Formula, Symmetry, Method, Reflectance (450 nm) [%], Reflectance (550 nm) [%], Reflectance (633 nm) [%], Reflectance (650 nm) [%]
Y4Au2In5, P2/m, r²SCAN, 50, 53, 55, 55
nickel gold zinc nitride Ni₆AuZnN₂, "Fm-3m, #225", r²SCAN, 37, 37, 36, 39
FeCo2SnN, P4/mmm, r²SCAN, 51, 54, 51, 51
La-Y-Ni-In compound LaY₂Ni₄In₂, "C2/m, #12", r²SCAN, 51, 54, 55, 55
VMnFeIr, F-43m, r²SCAN, 66, 59, 66, 66
Sr₂CuGeSi₂, "Fmmm, #69", r²SCAN, 45, 42, 39, 39
Ca2Cu3, Cmce, r²SCAN, 50, 60, 70, 70
YPdZnGa2, I-4m2, r²SCAN, 39, 42, 66, 67
Ti5Ta5P6, Amm2, r²SCAN, 52, 55, 58, 58
La-Ir compound La₈Ir₃, "R-3, #148", r²SCAN, 41, 48, 56, 57
Nb-Mo-Ru compound Nb₃Mo₂Ru, "Cmmm, #65", r²SCAN, 58, 62, 65, 66
Ti-Ru-Sn compound Ti₅Ru₆Sn, "Immm, #71", r²SCAN, 60, 59, 57, 57
BiInS2, R-3m, r2SCAN+rVV10, 58, 59, 55, 54
Au-Zn-Ga compound Au₆Zn₅Ga, "Cmmm, #65", r²SCAN, 69, 70, 73, 74
La-Ga-Al compound La₃Ga₄Al₂, "C2/m, #12", r²SCAN, 48, 45, 45, 46
La₂RuPN, "P4/nmm, #129", r²SCAN, 37, 40, 40, 38